First-principles data

1. Gd2BiO2 [I4/mmm]: PBEsol (remark: other calculations of this phase find no net moment) total magnetic moment per formula unit 13.96 μB
2. MnIn3O6 [R-3, No. 148]: r2SCAN+U total magnetic moment per formula unit 4.0 μB
3. Na2LiCe3S6 [C2/m, No. 12]: PBEsol total magnetic moment per formula unit 3.0 μB
4. AcGaN2 [P21/c, No. 14]: r²SCAN total magnetic moment per formula unit 0.00 μB
5. CsCuS [P63/mmc, No. 194]: r2SCAN+rVV10 total magnetic moment per formula unit 0.00 μB
6. Pd2In3 [P-3m1]: r2SCAN+rVV10 total magnetic moment per formula unit 0.00 μB
7. stannite Cu2ZnGeS4 [I-42m, No. 121]: r2SCAN+rVV10 total magnetic moment per formula unit 0.00 μB
8. WMoO6 [P1, No. 1]: r²SCAN total magnetic moment per formula unit 0.00 μB
9. U2Ir2Tl [P4/mbm, No. 127]: PBEsol (remark: another spin order may be lower) total magnetic moment per formula unit 1.64 μB
10. TaNbO4 [I41]: r²SCAN total magnetic moment per formula unit 0.00 μB
11. pyrite-type ZnSe2 [Pa-3, No. 205]: HSEsol total magnetic moment per formula unit 0.00 μB
12. Na2ZnH2O [Cmc21]: r²SCAN total magnetic moment per formula unit 0.00 μB